DFT results

Task: estimate the PBEsol result for GeO2 (Fm-3m).
Answer: energy relative to the rutile structure 664.6 meV/atom